Computed values

Formula & Space group & Case & Method & Remark & Result \\
\hline
trigonal SnGaBaH & P3m1, no. 156 & free holes & HSE06 + SOC & - & (PF/τ)_max (300 K, abs(S) ≥ 100 μV/K) 1.8 ×10¹⁰ W/(m K² s); (PF/τ)_max (600 K, abs(S) ≥ 100 μV/K) 10 ×10¹⁰ W/(m K² s); (PF/τ)_max (900 K, abs(S) ≥ 100 μV/K) 24 ×10¹⁰ W/(m K² s) \\
tetragonal U$_{2}$Na$_{2}$SiO$_{8}$F$_{2}$ & I4$_{1}$/amd, no. 141 & free holes & HSE06 + SOC & - & (S²σ/τ)_max at T = 300 K 9.0 ×10¹⁰ W/(m K² s); (S²σ/τ)_max at T = 600 K 16 ×10¹⁰ W/(m K² s); (S²σ/τ)_max at T = 900 K 17 ×10¹⁰ W/(m K² s) \\
MgCd2S3 & Imm2 & electrons & HSE06 + SOC & - & (S²σ/τ)_max at T = 300 K 1.9 ×10¹⁰ W/(m K² s); (S²σ/τ)_max at T = 600 K 5.2 ×10¹⁰ W/(m K² s); (S²σ/τ)_max at T = 900 K 9.3 ×10¹⁰ W/(m K² s) \\
monoclinic AgAs$_{2}$ & P2$_{1}$/c, no. 14 & free holes & HSE06 + SOC & - & (PF/τ)_max (300 K, abs(S) ≥ 100 μV/K) 20 ×10¹⁰ W/(m K² s) \\
orthorhombic Mg$_{2}$PO$_{4}$Cl & Pna2$_{1}$, no. 33 & n-type carriers & HSE06 + SOC & - & (S²σ/τ)_max at T = 300 K 2.7 ×10¹⁰ W/(m K² s); (S²σ/τ)_max at T = 600 K 7.6 ×10¹⁰ W/(m K² s); (S²σ/τ)_max at T = 900 K 14 ×10¹⁰ W/(m K² s) \\
InSbSe3 & Cmc21 & electrons & HSE06 + SOC & - & (PF/τ)_max (300 K, abs(S) ≥ 100 μV/K) 3.0 ×10¹⁰ W/(m K² s); (PF/τ)_max (600 K, abs(S) ≥ 100 μV/K) 9.5 ×10¹⁰ W/(m K² s); (PF/τ)_max (900 K, abs(S) ≥ 100 μV/K) 39 ×10¹⁰ W/(m K² s) \\
hexagonal Na$_{3}$As & P6$_{3}$/mmc, no. 194 & n-type carriers & r2SCAN + SOC & The undoped crystal's own electrons and holes change the coefficient by 10 μV/K or more up to 10¹⁸ per cm³ at 900 K, and the second set's often at heavier doping and lower temperature too. Those values hang on the gap, and on giving electrons and holes the same relaxation time. r2SCAN usually makes a gap too narrow. HSE06 gives these bands a gap of 0.66 eV & (S²σ/τ)_max at T = 300 K 1.2 ×10¹⁰ W/(m K² s); (S²σ/τ)_max at T = 600 K 3.4 ×10¹⁰ W/(m K² s); (S²σ/τ)_max at T = 900 K 6.2 ×10¹⁰ W/(m K² s) \\
trigonal Bi$_{2}$Ca$_{2}$Ba & P-3m1, no. 164 & free holes & r2SCAN + SOC & The undoped crystal's own electrons and holes change the coefficient by 10 μV/K or more up to 10¹⁸ per cm³ at 900 K, and the second set's often at heavier doping and lower temperature too. Those values hang on the gap, and on giving electrons and holes the same relaxation time. r2SCAN usually makes a gap too narrow. HSE06 gives these bands a gap of 1.18 eV & (PF/τ)_max (300 K, abs(S) ≥ 100 μV/K) 6.1 ×10¹⁰ W/(m K² s) \\
orthorhombic SnSCNF & Pnma, no. 62 & free holes & r2SCAN + SOC & - & (S²σ/τ)_max at T = 300 K 14 ×10¹⁰ W/(m K² s); (S²σ/τ)_max at T = 600 K 29 ×10¹⁰ W/(m K² s); (S²σ/τ)_max at T = 900 K 38 ×10¹⁰ W/(m K² s) \\
hexagonal NbBaO$_{3}$ & P6$_{3}$/mmc, no. 194 & free holes & r2SCAN + SOC & The undoped crystal's own electrons and holes change the coefficient by 10 μV/K or more up to 10¹⁹ per cm³ at 300 K, up to 10²⁰ at 600 K and up to 10²⁰ at 900 K, and the second set's often at heavier doping and lower temperature too. Those values hang on the gap, and on giving electrons and holes the same relaxation time. r2SCAN usually makes a gap too narrow. HSE06 gives these bands a gap of 0.84 eV & (S²σ/τ)_max at T = 300 K 10 ×10¹⁰ W/(m K² s); (S²σ/τ)_max at T = 600 K 24 ×10¹⁰ W/(m K² s); (S²σ/τ)_max at T = 900 K 31 ×10¹⁰ W/(m K² s) \\
hexagonal ScF$_{3}$ & P6/mmm, no. 191 & free holes & HSE06 + SOC & - & (S²σ/τ)_max at T = 300 K 21 ×10¹⁰ W/(m K² s); (S²σ/τ)_max at T = 600 K 35 ×10¹⁰ W/(m K² s); (S²σ/τ)_max at T = 900 K 40 ×10¹⁰ W/(m K² s) \\
monoclinic Au$_{2}$BaGeSe$_{2}$S$_{2}$ & C2, no. 5 & free holes & HSE06 + SOC & - & (S²σ/τ)_max at T = 300 K 3.4 ×10¹⁰ W/(m K² s); (S²σ/τ)_max at T = 600 K 9.0 ×10¹⁰ W/(m K² s); (S²σ/τ)_max at T = 900 K 15 ×10¹⁰ W/(m K² s) \\
Zr3Pd4Bi2Sb2 & I-42m & holes & HSE06 + SOC & - & (S²σ/τ)_max at T = 300 K 8.8 ×10¹⁰ W/(m K² s); (S²σ/τ)_max at T = 600 K 21 ×10¹⁰ W/(m K² s); (S²σ/τ)_max at T = 900 K 34 ×10¹⁰ W/(m K² s) \\
B20-type RhGe & - & free holes & HSE06 + SOC & - & (S²σ/τ)_max at T = 300 K 12 ×10¹⁰ W/(m K² s); (S²σ/τ)_max at T = 600 K 30 ×10¹⁰ W/(m K² s); (S²σ/τ)_max at T = 900 K 35 ×10¹⁰ W/(m K² s) \\
monoclinic MgSr$_{2}$TeO$_{6}$ & C2/m, no. 12 & n-type carriers & HSE06 + SOC & - & (S²σ/τ)_max at T = 300 K 2.7 ×10¹⁰ W/(m K² s); (S²σ/τ)_max at T = 600 K 7.4 ×10¹⁰ W/(m K² s); (S²σ/τ)_max at T = 900 K 13 ×10¹⁰ W/(m K² s) \\
tetragonal SnBeAg$_{2}$Se$_{4}$ & I-42m, no. 121 & n-type carriers & r2SCAN + SOC & The undoped crystal's own electrons and holes change the coefficient by 10 μV/K or more up to 10¹⁹ per cm³ at 600 K and up to 10¹⁹ at 900 K, and the second set's often at heavier doping and lower temperature too. Those values hang on the gap, and on giving electrons and holes the same relaxation time. r2SCAN usually makes a gap too narrow. HSE06 gives these bands a gap of 0.64 eV & (PF/τ)_max (300 K, abs(S) ≥ 100 μV/K) 1.1 ×10¹⁰ W/(m K² s); (PF/τ)_max (600 K, abs(S) ≥ 100 μV/K) 14 ×10¹⁰ W/(m K² s) \\
Y2VO4(AsO4) & I-4m2 & holes & r2SCAN + SOC & - & (S²σ/τ)_max at T = 300 K 16 ×10¹⁰ W/(m K² s); (S²σ/τ)_max at T = 600 K 40 ×10¹⁰ W/(m K² s); (S²σ/τ)_max at T = 900 K 52 ×10¹⁰ W/(m K² s) \\
tetragonal CdY$_{2}$Ge$_{2}$ & P4/mbm, no. 127 & n-type carriers & HSE06 + SOC & - & (S²σ/τ)_max at T = 300 K 0.0094 ×10¹⁰ W/(m K² s) \\
Bi2ScAlO6 & P21/c & holes & r2SCAN + SOC & - & (S²σ/τ)_max at T = 300 K 11 ×10¹⁰ W/(m K² s); (S²σ/τ)_max at T = 600 K 27 ×10¹⁰ W/(m K² s); (S²σ/τ)_max at T = 900 K 39 ×10¹⁰ W/(m K² s) \\
monoclinic MgCuLaSe$_{3}$ & P2$_{1}$/m, no. 11 & n-type carriers & r2SCAN + SOC & The undoped crystal's own electrons and holes change the coefficient by 10 μV/K or more up to 10¹⁸ per cm³ at 900 K, and the second set's often at heavier doping and lower temperature too. Those values hang on the gap, and on giving electrons and holes the same relaxation time. r2SCAN usually makes a gap too narrow. HSE06 gives these bands a gap of 1.49 eV & (S²σ/τ)_max at T = 300 K 3.5 ×10¹⁰ W/(m K² s); (S²σ/τ)_max at T = 600 K 9.2 ×10¹⁰ W/(m K² s); (S²σ/τ)_max at T = 900 K 16 ×10¹⁰ W/(m K² s) \\
cubic AlCsO$_{2}$ & Fd-3m, no. 227 & n-type carriers & r2SCAN + SOC & - & (S²σ/τ)_max at T = 300 K 31 ×10¹⁰ W/(m K² s); (S²σ/τ)_max at T = 600 K 68 ×10¹⁰ W/(m K² s); (S²σ/τ)_max at T = 900 K 96 ×10¹⁰ W/(m K² s) \\
InB5O8(OH)2 & C2 & holes & HSE06 + SOC & The holes are so heavy that they may hop rather than move in bands, which the calculation assumes & (S²σ/τ)_max at T = 300 K 13 ×10¹⁰ W/(m K² s); (S²σ/τ)_max at T = 600 K 14 ×10¹⁰ W/(m K² s); (S²σ/τ)_max at T = 900 K 15 ×10¹⁰ W/(m K² s) \\
monoclinic AlGa$_{2}$InS$_{6}$ & C2/c, no. 15 & n-type carriers & HSE06 + SOC & - & (PF/τ)_max (300 K, abs(S) ≥ 100 μV/K) 3.6 ×10¹⁰ W/(m K² s); (PF/τ)_max (600 K, abs(S) ≥ 100 μV/K) 21 ×10¹⁰ W/(m K² s) \\
Ag2InGaS4 & I-4 & holes & HSE06 + SOC & - & (S²σ/τ)_max at T = 300 K 13 ×10¹⁰ W/(m K² s); (S²σ/τ)_max at T = 600 K 35 ×10¹⁰ W/(m K² s); (S²σ/τ)_max at T = 900 K 50 ×10¹⁰ W/(m K² s) \\
orthorhombic YBa$_{2}$GeS$_{5}$ & Cmc2$_{1}$, no. 36 & free holes & r2SCAN + SOC & The undoped crystal's own electrons and holes change the coefficient by 10 μV/K or more up to 10²¹ per cm³ at 300 K, up to 10²¹ at 600 K and up to 10²¹ at 900 K, and the second set's often at heavier doping and lower temperature too. Those values, of which some even have their sign reversed, hang on the overlap, and on giving electrons and holes the same relaxation time. r2SCAN can close a real gap. HSE06 gives these bands no gap & (S²σ/τ)_max at T = 300 K 0.041 ×10¹⁰ W/(m K² s); (S²σ/τ)_max at T = 600 K 2.2e-06 ×10¹⁰ W/(m K² s); (S²σ/τ)_max at T = 900 K 0.00079 ×10¹⁰ W/(m K² s) \\
monoclinic RbC$_{4}$N$_{5}$ & P2$_{1}$/c, no. 14 & n-type carriers & HSE06 + SOC & The electrons are so heavy that they may hop rather than move in bands, which the calculation assumes & (S²σ/τ)_max at T = 300 K 4.6 ×10¹⁰ W/(m K² s); (S²σ/τ)_max at T = 600 K 4.6 ×10¹⁰ W/(m K² s); (S²σ/τ)_max at T = 900 K 4.3 ×10¹⁰ W/(m K² s) \\
monoclinic CuSe$_{2}$Cl & P2$_{1}$/c, no. 14 & n-type carriers & r2SCAN + SOC & The undoped crystal's own electrons and holes change the coefficient by 10 μV/K or more up to 10¹⁸ per cm³ at 600 K and up to 10¹⁹ at 900 K, and the second set's often at heavier doping and lower temperature too. Those values hang on the gap, and on giving electrons and holes the same relaxation time. r2SCAN usually makes a gap too narrow & (S²σ/τ)_max at T = 300 K 4.1 ×10¹⁰ W/(m K² s); (S²σ/τ)_max at T = 600 K 11 ×10¹⁰ W/(m K² s); (S²σ/τ)_max at T = 900 K 18 ×10¹⁰ W/(m K² s) \\
rhombohedral KAsF$_{6}$ & R-3, no. 148 & n-type carriers & HSE06 + SOC & - & (S²σ/τ)_max at T = 300 K 3.7 ×10¹⁰ W/(m K² s); (S²σ/τ)_max at T = 600 K 9.9 ×10¹⁰ W/(m K² s); (S²σ/τ)_max at T = 900 K 17 ×10¹⁰ W/(m K² s) \\
K$_4$ZnAs$_2$ & R-3m & electron carriers & HSE06 + SOC & - & (S²σ/τ)_max at T = 300 K 2.1 ×10¹⁰ W/(m K² s); (S²σ/τ)_max at T = 600 K 5.7 ×10¹⁰ W/(m K² s); (S²σ/τ)_max at T = 900 K 10 ×10¹⁰ W/(m K² s) \\
AgNO3 & R3m & holes & HSE06 + SOC & - & (S²σ/τ)_max at T = 300 K 24 ×10¹⁰ W/(m K² s); (S²σ/τ)_max at T = 600 K 40 ×10¹⁰ W/(m K² s); (S²σ/τ)_max at T = 900 K 42 ×10¹⁰ W/(m K² s) \\
monoclinic AlLiNa$_{2}$F$_{6}$ & P2$_{1}$/c, no. 14 & free holes & r2SCAN + SOC & The holes are so heavy that they may hop rather than move in bands, which the calculation assumes & (S²σ/τ)_max at T = 300 K 12 ×10¹⁰ W/(m K² s); (S²σ/τ)_max at T = 600 K 11 ×10¹⁰ W/(m K² s); (S²σ/τ)_max at T = 900 K 11 ×10¹⁰ W/(m K² s) \\
hexagonal Rb$_{3}$As & P6$_{3}$/mmc, no. 194 & free holes & HSE06 + SOC & - & (S²σ/τ)_max at T = 300 K 16 ×10¹⁰ W/(m K² s); (S²σ/τ)_max at T = 600 K 19 ×10¹⁰ W/(m K² s); (S²σ/τ)_max at T = 900 K 18 ×10¹⁰ W/(m K² s) \\